Crystal, Symmetry, Method, Result
LaRu₂As₂, I4/mmm, PET-OMat-S (machine-learned potential), volume of the conventional unit cell (10 atoms) 192.8 Å³
Rh₃Tl₄In₂, I4/mcm, r2SCAN meta-GGA, volume of the conventional unit cell (Z = 4) 769.0 Å³
LiSbSe₂, I4₁/amd, r2SCAN meta-GGA, volume of the conventional unit cell (16 atoms) 369.3 Å³
Sc₂B₃C, Cmcm, r2SCAN meta-GGA, volume of the conventional unit cell 248.9 Å³; number of atoms in the cell 24; volume per atom 10.37 Å³
La₄CoInBi, Cmcm, r2SCAN meta-GGA, volume of the conventional unit cell 900.5 Å³; number of atoms in the cell 28
Pt2Pb3, P-3m1, HSE06 hybrid DFT, volume of the conventional unit cell 120.8 Å³; number of atoms in the cell 5
Sn₉Si, I4̄, DFT (PBEsol), volume of the conventional unit cell 662.7 Å³; number of formula units Z 2; volume per atom 33.14 Å³
LaMg₄Al₂, Cmmm, r2SCAN meta-GGA, volume of the conventional unit cell (Z = 2) 332.5 Å³
TiO₂(B), C2/m, GFN1-xTB (tight binding), volume of the conventional unit cell (24 atoms) 253.8 Å³; volume per atom 10.57 Å³
WGeSi, P4/nmm, DFT (PBEsol), volume of the conventional unit cell 84.82 Å³; number of atoms in the cell 6; volume per atom 14.14 Å³
PdCu2Cd2, R-3m, GAM, volume of the conventional unit cell (hexagonal axes) 256.2 Å³; number of formula units Z 3; volume per atom 17.08 Å³
CaCu₄Sb₂, P4₂/mnm, DFT (PBEsol), volume of the conventional unit cell (14 atoms) 246.9 Å³